First-principles data

compound	space group	theory	remark	energy of mixing from AgBr and CuBr in the Fm-3m structure [meV/atom]
CuAg3Br4	Pm-3m	PET-OMAD-S (machine-learned potential)	doubtful: the cell and its end members may not have kept one structure	30.06